First-principles data

Crystal; Symmetry; System; Functional; Remark; Result
SrAu3Sb; Cmcm; -; r2SCAN+rVV10; -; formation energy from the elements -0.52 eV/atom
Ca3Mg4Si4; Immm; -; r2SCAN; -; "ρ 2.27 g/cm^3; decomposition energy ΔEd (compound minus competing phases) 16 meV per atom; E_coh per atom 3.31 eV/atom; density of states at the Fermi level 0.11 per eV per atom"
monoclinic Sr3B6O11F2; P21; p-type carriers; HSE06 + SOC; The holes are so heavy that they may hop rather than move in bands, which the calculation assumes; "Seebeck coefficient at 600 K and a carrier concentration of 1e+18 cm⁻³ 770 μV/K; Seebeck coefficient at 600 K and a carrier concentration of 1e+19 cm⁻³ 571 μV/K; Seebeck coefficient at 600 K and a carrier concentration of 1e+20 cm⁻³ 372 μV/K; Seebeck coefficient at 600 K and a carrier concentration of 1e+21 cm⁻³ 165 μV/K"
cubic La4AgTe3; Pm-3m; -; r2SCAN; -; "ρ 6.43 g/cm^3; decomposition energy ΔEd (compound minus competing phases) 53 meV per atom; E_coh per atom 4.57 eV/atom; density of states at the Fermi level 0.77 per eV per atom"
Ba2V3O9; P21; +0.5% biaxial strain in the (001) plane; PBEsol; -; frequency of the lowest Γ-point optical mode (negative values denote imaginary frequencies) 49.75 1/cm
orthorhombic V4NiGa; Cmmm; -; AM05; -; DOS within ~0.2 eV of EF 1.529 states/eV per atom
triclinic BaI3; P-1; -; r2SCAN+rVV10; -; "energy above the ground-state hull 73 meV per atom; E_coh per atom 3.14 eV/atom; ρ 4.59 g/cm^3; formation enthalpy with spin-orbit coupling -1.485 eV/atom"
Nb6InS8; P3; neutral S interstitial, 30-atom cell, from the pure elements; r2SCAN-L; doubtful: it includes the strain energy of another functional's geometry; defect formation enthalpy ΔHf 0.70 eV
rhombohedral V3Cr; R-3m; -; r2SCAN; -; average spin moment per Cr atom including induced moments 1.23 Bohr magnetons
hexagonal TaMnB; P-62m; -; r2SCAN; -; "G 215 GPa; Young's modulus (Y) 523 GPa; Poisson ratio (ν) 0.22; ρ 12.5 g/cm^3; K 306 GPa; universal anisotropic index 0.05"
orthorhombic YMn2PN; Cmcm; -; r2SCAN; -; "Y 4d contribution to N(EF) in states per eV per Y atom 0.29; Mn 3d contribution to N(EF) in states per eV per Mn atom 0.70; P 3p contribution to N(EF) in states per eV per P atom 0.14; N 2p contribution to N(EF) in states per eV per N atom 0.075"
tetragonal SrNb5O8; P4/m; -; r2SCAN; -; "visible transmittance T_vis at a film thickness of 10 nm 36 %; spectral extent of optical hyperbolicity 0.00 eV; average interband contribution to Im(ε) in the 800–2500 nm range 5.1"